DFT results

Compound & Space group & System & Method & Remark & Result \\
\hline
chalcopyrite AgGaSe2 & I-42d & point defect N_Se, growth conditions giving the lowest defect formation energy & r²SCAN+rVV10 with HSE06 band edges & further charges may be stable & defect formation energy with EF halfway between the VBM and CBM 2.41 eV \\
Eu5Sn3H & I4/mcm & (102) surface, ending in Eu over Sn & DFT (r2SCAN) & - & sphere-integrated magnetic moment of the topmost europium atoms 6.95 μ_B \\
Ga4 S2 Se1 Te1 & - & freestanding sheet, uniaxial strain εxx = +0.75%, x ∥ shortest lattice vector & CHGNet 0.3.0 (machine-learned potential) & - & ΔE vs. the undeformed cell 0.155 meV/atom; σ2D (uniaxial, tensile positive) 0.211 N/m \\
orthorhombic Ag2 O4 Sc1 Y1 & Pbcn & - & DFT (r2SCAN) & - & crystallographic density Dx 5.70 g/cm^3; signed distance to the hull of all other phases (positive above) 15 meV/atom; energy of cohesion 5.63 eV/atom \\
TiMoGe & Pnma & +2% uniaxial strain along [010], other dimensions held & PET-OMat-S (machine-learned potential) & - & ΔE vs. the undeformed cell 4.364 meV/atom; σ_uniaxial (tensile > 0) 4.294 GPa \\
Li5V(PO4)2F2 & P21/c & - & r²SCAN+U & - & mean Bader charge on lithium atoms 0.91 e; mean Bader charge on vanadium atoms 2.03 e; mean Bader charge on phosphorus atoms 3.88 e; mean Bader charge on oxygen atoms -1.58 e; mean Bader charge on fluorine atoms -0.84 e \\
monoclinic Ca2 O6 Sc1 W1 & C2/m & - & r²SCAN+U & - & mean atomic spin moment of tungsten including its induced spin density 1 μ_B \\
Sc2Mg & Cmcm & - & DFT (r2SCAN) & - & ε″ (interband, 0.5 eV) 47; ε″ (interband, 0.75 eV) 35; ε″ (interband, 1 eV) 34; ε″ (interband, 1.25 eV) 28; ε″ (interband, 1.5 eV) 24; ε″ (interband, 2 eV) 19 \\
monoclinic K2 Se6 U1 Y2 & C2/m & - & r²SCAN+rVV10 & - & nearest-neighbour bond length d(U–Se) 2.84 Å; nearest-neighbour bond length d(Y–Se) 2.87 Å; nearest-neighbour bond length d(K–Se) 3.29 Å \\
wurtzite-stannite Ag2HgSnSe4 & - & point defect La_Hg & r²SCAN+rVV10 with HSE06 band edges & - & transition level ε(+1/0) measured from the VBM 0.43 eV; transition level ε(+1/0) measured down from the CBM 0.01 eV \\
tetragonal F5 Fr1 Pb2 & I4/mmm & - & r²SCAN+rVV10 & - & EFG tensor eigenvalue Vzz for Fr 3.38 ×10²¹ V/m²; EFG asymmetry parameter η at the Fr site 0.00; EFG tensor eigenvalue Vzz for Pb 2.00 ×10²¹ V/m²; EFG asymmetry parameter η at the Pb site 0.00 \\
trigonal Be2 H8 Na1 Rb3 & P-3m1 & - & r²SCAN shifted to the HSE06 gap & - & direct-transition absorption onset at α = 1 × 10⁴ cm⁻¹ 5.83 eV; calculated excess of the optical onset over the energy gap 0.36 eV; direct-transition absorption onset at α = 10 × 10⁴ cm⁻¹ 6.26 eV; α at 589 nm (direct transitions only) 0.00 per μm; photovoltaic efficiency limit of a 0.5 μm film from direct optical transitions 0.0 % \\
orthorhombic B6 Ta2 V3(1 1 1) surface & Cmmm & - & DFT (r2SCAN) & - & surface energy 3.12 J/m^2 \\
rhombohedral B1 Br2 Mg1 O3 Tl1 Zn1 & R3 & - & SevenNet-l3i5 (machine-learned potential) & - & V/N 24.0 Å^3/atom \\
rhombohedral Li3 S8 U3 & R-3m & - & DFT (r2SCAN) & - & magnitude of the U spin magnetic moment with spin-orbit coupling 1.55 μ_B; net spin moment with SOC 4.67 μB per formula unit \\
tetragonal Ba1 Bi2 O9 Ta2 & I4/mmm & - & r²SCAN shifted to the HSE06 gap + SOC & - & long-wavelength refractive index 2.30; ion-clamped dielectric constant 5.29; refractive index at 589 nm 2.38; static electronic birefringence 0.068; birefringence Δn at 589 nm 0.075; Abbe no. 21 \\
Mg4PdAu3 & R-3m & - & DFT (r2SCAN) & - & Pd 4d orbital occupancy per atom 9.7; normalized first moment of the occupied Pd 4d projected density of states about EF -2.96 eV; Au 5d orbital occupancy per atom 9.8; normalized first moment of the occupied Au 5d projected density of states about EF -5.10 eV \\
monolayer HfSe2 stacked on monolayer Mo0.5W0.5Te2 & - & - & HSE06 with r²SCAN's spin-orbit shift & - & calculated bandgap of the bottom layer 1.29 eV; calculated bandgap of the top layer 1.13 eV \\
tetragonal Na1 Se1 Sr2 & P4/nmm & - & DFT (r2SCAN) & - & V/N 39.4 Å^3/atom \\
tetragonal Cd2 Mg1 Se4 Zn1 & I-4 & electron trapped by its own lattice distortion & r²SCAN+rVV10 & no self-trapped carrier was found & stabilisation energy of the self-trapped state 0.00 eV \\
rhombohedral Mn3 Pt1 S8 & R-3m & - & r²SCAN+rVV10 & - & bulk elastic modulus 39 GPa \\
Fm-3m VN(100) on Pna21 BiInO3(110) & - & - & r²SCAN+rVV10 with HSE06 band edges & this method failed a lab check: a barrier's change between two metals on one substrate & hole Schottky barrier 2.56 eV \\
spinel Co3S4 & - & double counting: fixed, bands: r2scan, kelvin: 600 & r²SCAN+DMFT at 600 K with a fixed double counting & - & spectral weight on magnetic ions normalised to the total at the poorer edge of the DMFT energy gap, assigned 0 if there is no gap or a broad band sets it 0.00 % \\
orthorhombic Hf1 Si2 Ta3 & Fmm2 & - & DFT (r2SCAN) & - & bulk elastic modulus 206 GPa \\